HSE06 + SOC run on Cu3AsS4 [Pmn21] finished: undoped carriers of each sign (600 K) = 6.6e+15 per cm³, undoped carriers of each sign (900 K) = 3.8e+17 per cm³
r2SCAN+rVV10 run on C13H11N [P21] finished: mean Bader basin volume (C) = 10.3 Å³, mean Bader basin volume (H) = 6.2 Å³, mean Bader basin volume (N) = 13.6 Å³
r²SCAN run on CaRh2PdGa4 [R-3m] finished: states at the Fermi level per eV per atom of its element (Ca 3d) = 0.35, states at the Fermi level per eV per atom of its element (Rh 4d) = 0.59, states at the Fermi level per eV per atom of its element (Pd 4d) = 0.26, states at the Fermi level per eV per atom of its element (Ga 4s) = 0.052, states at the Fermi level per eV per atom of its element (Ga 4p) = 0.34
AMSET (on r2SCAN's bands) run on BaZnO2 (barium zinc oxide) [P3_121] finished: mobility of electrons in the photodiode = 47.5 cm²/(V s), mobility of holes in the photodiode = 2.6 cm²/(V s)
r²SCAN run on Yb3Ni6Si2 [Im-3m] finished: volume = 14.8 Å³ per atom
r2SCAN+U run on EuCo2(AsO4)2 [R-3] finished: elastic constant (C15) = 5.0 GPa
r²SCAN run on CuZnP2O7 [P2_1/c] finished: electron density of states mass = 10 m_e, effective density of conduction states at 300 K = 8.3e+20 per cm³, distance to the next conduction band of its spin = 0.05 eV, hole mass = 14 m_e, hole density of states mass = 11 m_e, effective density of valence states at 300 K = 8.7e+20 per cm³
optB88-vdW run on BaCu4P2 [R-3m] finished: density of states within about 0.2 eV of the Fermi level = 0.231 states/eV per atom
r2SCAN+rVV10 run on Cr5B3 (112) on top of Li3As (0001) finished: shortest distance across = 2.11 Å, interface dipole = 2.00 eV
r²SCAN run on Au2Sb [Cmcm] finished: interband ε2 (3 eV) = 12, interband ε2 (5 eV) = 4.9
r²SCAN run on Cu2GaAl [Pmmn] finished: volume = 13.1 Å³ per atom
r2SCAN+U run on Fe4OF6 [P42/nmc] finished: gap slope with pressure = 15.5 meV/GPa, theoretical gap slope with log volume = -1.95 eV, theoretical least direct gap slope with log volume = -2.00 eV, log moment slope with log volume = 0.07, hydrostatic bulk modulus = 126 GPa
r²SCAN run on Ca2Pd2Hg [Immm] finished: volume = 22.5 Å³ per atom
r2SCAN + SOC run on GeSb2Se4 [R-3m], electrons (remark: The undoped crystal's own electrons and holes change the coefficient by 10 μV/K or more up to 10¹⁹ per cm³ at 600 K and up to 10¹⁹ at 900 K, and the second set's often at heavier doping and lower temperature too. Those values, of which some even have their sign reversed, hang on the gap, and on giving electrons and holes the same relaxation time. r2SCAN usually makes a gap too narrow. HSE06 gives these bands a gap of 0.30 eV) finished: Seebeck coefficient at 900 K (doping 1e+18 per cm³) = 12 μV/K, Seebeck coefficient at 900 K (doping 1e+19 per cm³) = -138 μV/K, Seebeck coefficient at 900 K (doping 1e+20 per cm³) = -189 μV/K, Seebeck coefficient at 900 K (doping 1e+21 per cm³) = -111 μV/K
r²SCAN run on YPd2Ga5 [Immm] (remark: metallic, and in good metals electrons carry most of the heat) finished: bulk over shear modulus = 3.29, longitudinal sound speed = 4.40 km/s, transverse sound speed = 2.05 km/s, mean sound speed = 2.31 km/s, Debye temperature = 264 K, minimum lattice thermal conductivity = 0.70 W/(m K)
r²SCAN run on La6Pd2Ga [Immm] finished: mean Bader charge (La) = 0.85 e, mean Bader charge (Pd) = -1.68 e, mean Bader charge (Ga) = -1.74 e
r²SCAN run on Ba10CuZn4W5O30 [C2/m] finished: magnetisation = 0.017 T
r²SCAN run on Ca2Rh4ZnSn3 [P-4m2] finished: states at Fermi level with spin-orbit coupling = 0.43 per eV per atom
r²SCAN run on Rb2Ca(SeO3)2 [R-3m] finished: field gradient Vzz (Rb) = -0.71 ×10²¹ V/m², field gradient's asymmetry (Rb) = 0.00, quadrupole coupling size (Rb) = 2.28 MHz, highest NQR line (Rb) = 1.14 MHz, field gradient Vzz (Ca) = -1.27 ×10²¹ V/m², field gradient's asymmetry (Ca) = 0.00
r²SCAN run on Sc2Pt2Zn3 [C2/m] finished: reflectance (450 nm) = 45 %, reflectance (550 nm) = 55 %, reflectance (633 nm) = 58 %, reflectance (650 nm) = 59 %
r²SCAN run on Na3PbF7 [Cm] finished: mean Bader charge (Na) = 0.91 e, mean Bader charge (Pb) = 2.50 e, mean Bader charge (F) = -0.75 e
MACE-MPA-0 (machine-learned potential) run on Pt3Au2 [R-3m], +1.5% shear strain between [11-20] and [0001] finished: energy relative to the unstrained cell = 0.330 meV/atom, shear stress = 0.428 GPa
r²SCAN run on TaRu3B [Pm-3m], neutral Ta-on-Ru antisite, 35-atom cell finished: density of states within about 0.4 eV of the Fermi level = 0.398 states/eV per atom
r2SCAN with HSE06 band edges run on trigonal lithium metaniobate, niobium-site antimony (SbNb) (remark: further charges may be stable; Its formation energy is below zero at every Fermi level, so either the crystal takes up this defect in bulk, or a competing phase that would limit it isn't listed) finished: transition level above valence band (+1/0) = 1.00 eV, transition level below conduction band (+1/0) = 4.03 eV